Calculated properties

[PET-OMat-S+D3(BJ) (machine-learned potential)] CsRbCd₂As₂ (P-3m1): cell volume = 200.1 Å³, number of formula units Z = 1
[GGA-PBEsol] SrBeSi₂As₄ (I-4) (remark: doubtful: it relaxed to a cell whose proportions differ from the given one's by over 8%): cell volume = 347.4 Å³, number of atoms in the cell = 16, volume per atom = 21.71 Å³
[vdW-DF3-opt2] NbTe₅ (Cmcm): cell volume (Z = 4) = 737.3 Å³, volume per atom = 30.72 Å³
[DFT-LDA] Al2PAs (R3m): cell volume (hexagonal axes) = 256.8 Å³, number of formula units Z = 3
[r²SCAN] Ra₂LaRuO₆ (Fm-3m) (remark: not the ground state): cell volume = 647.3 Å³, number of atoms in the cell = 40
[GGA-PBEsol] TaPdSi (P-62m): cell volume (9 atoms) = 133.1 Å³, volume per atom = 14.79 Å³
[MACE-MPA-0 (machine-learned potential)] Ni8SnGeSi6 (Amm2) (remark: doubtful: it relaxed to a cell whose proportions differ from the given one's by over 8%): cell volume = 396.5 Å³, number of formula units Z = 2
[r²SCAN] Ti₅MoN₆ (P6₃/mmc): cell volume = 229.4 Å³, number of formula units Z = 2, volume per atom = 9.560 Å³
[PBE+D3(BJ)] WMoS₄ (P2₁/m): cell volume = 211.1 Å³, number of formula units Z = 2
[HISS] GaSbNP (P3m1): cell volume (Z = 2) = 148.0 Å³, volume per atom = 18.50 Å³
[r²SCAN] Y₃CoB₇ (Cmcm): cell volume = 501.2 Å³, number of atoms in the cell = 44
[r²SCAN] Pt2CuAl (Fm-3m): cell volume (Z = 4) = 220.2 Å³, volume per atom = 13.76 Å³
[DFT-LDA] Pb₃C₂Ge (I-4m2): cell volume = 248.9 Å³, number of atoms in the cell = 12
[GGA-PBEsol] CdAlBSnO₆ (R3): cell volume (hexagonal axes) = 339.9 Å³, number of formula units Z = 3
[r²SCAN] Cu3CrS4 (P-43m): cell volume (8 atoms) = 155.8 Å³
[r²SCAN+U] ordered Ba₀.₅Ca₀.₅MnO₃ (P31c): cell volume = 241.6 Å³, number of atoms in the cell = 20